{"formula": "R-3c NdAlO3(10-11) on Pnnm RuP2(010)", "xc": "r²SCAN+rVV10 with HSE06 band edges", "remark": "4f levels left out", "valence-band edge of NdAlO₃ above that of RuP₂ [eV]": -1.82, "conduction-band edge of NdAlO₃ above that of RuP₂ [eV]": 2.81}
{"formula": "sodium iodide (100)/copper zinc germanium sulfide (001) interface", "xc": "r²SCAN+rVV10 with HSE06 band edges", "valence-band edge of NaI above that of Cu₂ZnGeS₄ [eV]": -1.28, "conduction-band edge of NaI above that of Cu₂ZnGeS₄ [eV]": 1.53}
{"formula": "Pa-3 SrN2O6(110) on Pn-3m Cu2O(110)", "xc": "r²SCAN+rVV10 with HSE06 band edges", "valence-band edge of SrN₂O₆ above that of Cu₂O [eV]": -4.23, "conduction-band edge of SrN₂O₆ above that of Cu₂O [eV]": -0.398}
{"formula": "Cu₂ZnSiTe₄(110)/rhombohedral molybdenum disulfide (0001) interface", "xc": "r²SCAN+rVV10 with HSE06 band edges", "valence-band edge of Cu₂ZnSiTe₄ above that of MoS₂ [eV]": 0.73, "conduction-band edge of Cu₂ZnSiTe₄ above that of MoS₂ [eV]": 0.20}
{"formula": "P-4m2 InGaAs2(100) [zincblende (110)] on P-4m2 AlGaAs2(100) [zincblende (110)]", "xc": "r²SCAN+rVV10 with dielectric-dependent hybrid r²SCAN band edges", "remark": "not checked against measurements", "valence-band edge of InGaAs₂ above that of AlGaAs₂ [eV]": 0.46, "conduction-band edge of InGaAs₂ above that of AlGaAs₂ [eV]": -0.81}
{"formula": "zinc aluminate (100)/zinc gallium telluride (100) interface", "xc": "r²SCAN+rVV10 with HSE06 band edges", "valence-band edge of ZnAl₂O₄ above that of ZnGa₂Te₄ [eV]": -3.73, "conduction-band edge of ZnAl₂O₄ above that of ZnGa₂Te₄ [eV]": 0.769}
{"formula": "cadmium tin arsenide (110)/silver aluminum telluride (110) interface", "xc": "DFT-HSE06", "remark": "not checked against measurements", "valence-band edge of CdSnAs₂ above that of AgAlTe₂ [eV]": 0.25, "conduction-band edge of CdSnAs₂ above that of AgAlTe₂ [eV]": -1.53}
{"formula": "P42/mnm MgF2(100) on Fm-3m BaSe(100)", "xc": "r²SCAN+rVV10 with HSE06 band edges", "valence-band edge of MgF₂ above that of BaSe [eV]": -5.17, "conduction-band edge of MgF₂ above that of BaSe [eV]": 1.79}
{"formula": "tungsten diselenide (0001)/magnesium germanium nitride (010) interface", "xc": "r²SCAN+rVV10 with HSE06 band edges", "valence-band edge of WSe₂ above that of MgGeN₂ [eV]": 1.29, "conduction-band edge of WSe₂ above that of MgGeN₂ [eV]": -1.46}
{"formula": "P3121 BaZnO2(10-10) on P-3m1 HfSe2(0001)", "xc": "r²SCAN+rVV10 with HSE06 band edges", "valence-band edge of BaZnO₂ above that of HfSe₂ [eV]": -0.251, "conduction-band edge of BaZnO₂ above that of HfSe₂ [eV]": 2.73}
{"formula": "lithium sulfide (110)/BST50(100) [perovskite (110)] interface", "xc": "r²SCAN+rVV10 with HSE06 band edges", "valence-band edge of Li₂S above that of BaSrTi₂O₆ [eV]": 1.93, "conduction-band edge of Li₂S above that of BaSrTi₂O₆ [eV]": 2.95}
{"formula": "R-3m Al4C3(0001) on Pnma Ca2Si(100)", "xc": "r²SCAN+rVV10 with HSE06 band edges", "valence-band edge of Al₄C₃ above that of Ca₂Si [eV]": -1.75, "conduction-band edge of Al₄C₃ above that of Ca₂Si [eV]": -0.28}
{"formula": "F-43m CuI(100) on P-4m2 InGaAs2(001) [zincblende (100)], fit 4", "xc": "r²SCAN+rVV10 with dielectric-dependent hybrid r²SCAN band edges", "remark": "not checked against measurements", "valence-band edge of CuI above that of InGaAs₂ [eV]": -0.05, "conduction-band edge of CuI above that of InGaAs₂ [eV]": 2.30}
{"formula": "P4/nmm LaCuOS(001) on P63/mmc SrCuAs(10-10)", "xc": "r²SCAN+rVV10 with HSE06 band edges", "valence-band edge of LaCuOS above that of SrCuAs [eV]": -1.12, "conduction-band edge of LaCuOS above that of SrCuAs [eV]": 1.21}
{"formula": "copper germanium sulfide (010)/Ba₃P₄(100) interface", "xc": "r²SCAN+rVV10 with HSE06 band edges", "valence-band edge of Cu₂GeS₃ above that of Ba₃P₄ [eV]": -0.32, "conduction-band edge of Cu₂GeS₃ above that of Ba₃P₄ [eV]": -0.16}
{"formula": "tetragonal hafnium oxide (100)/tantalum oxynitride (100) interface, fit 2", "xc": "r²SCAN+rVV10 with HSE06 band edges", "valence-band edge of HfO₂ above that of TaON [eV]": -0.485, "conduction-band edge of HfO₂ above that of TaON [eV]": 2.74}
{"formula": "RbLuS₂(0001)/gallium phosphide (111)B interface", "xc": "r²SCAN+rVV10 with HSE06 band edges", "valence-band edge of RbLuS₂ above that of GaP [eV]": 0.290, "conduction-band edge of RbLuS₂ above that of GaP [eV]": 1.31}
{"formula": "P63mc GaN(11-20) on R-3 MgTiO3(01-12)", "xc": "r²SCAN+rVV10 with HSE06 band edges", "valence-band edge of GaN above that of MgTiO₃ [eV]": 1.78, "conduction-band edge of GaN above that of MgTiO₃ [eV]": -0.287}
{"formula": "Fm-3m PbTe(100) on Fm-3m SnTe(100)", "xc": "r²SCAN+rVV10 with HSE06 band edges", "valence-band edge of PbTe above that of SnTe [eV]": -0.735, "conduction-band edge of PbTe above that of SnTe [eV]": -0.604}
{"formula": "Sr₃Ti₂O₇(001)/magnesium oxide (100) interface", "xc": "r²SCAN+rVV10 with HSE06 band edges", "valence-band edge of Sr₃Ti₂O₇ above that of MgO [eV]": 0.856, "conduction-band edge of Sr₃Ti₂O₇ above that of MgO [eV]": -2.38}
{"formula": "ilmenite-type calcium stannate (0001)/hexagonal molybdenum disulfide (0001) interface", "xc": "r²SCAN+rVV10 with HSE06 band edges", "valence-band edge of CaSnO₃ above that of MoS₂ [eV]": -0.342, "conduction-band edge of CaSnO₃ above that of MoS₂ [eV]": 3.01}
{"formula": "indium monoselenide (0001) (P6̄m2)/hafnium disulfide (0001) interface", "xc": "r²SCAN+rVV10 with HSE06 band edges", "valence-band edge of InSe above that of HfS₂ [eV]": 1.06, "conduction-band edge of InSe above that of HfS₂ [eV]": 0.32}
{"formula": "hexagonal silicon nitride (0001)/magnesium germanide (111) interface", "xc": "r²SCAN+rVV10 with HSE06 band edges", "valence-band edge of Si₃N₄ above that of Mg₂Ge [eV]": -1.96, "conduction-band edge of Si₃N₄ above that of Mg₂Ge [eV]": 3.41}
{"formula": "magnesium oxide (100)/PZT 50/50 (110) [perovskite (100)] interface", "xc": "r²SCAN+rVV10 with HSE06 band edges", "valence-band edge of MgO above that of Pb₂ZrTiO₆ [eV]": -0.680}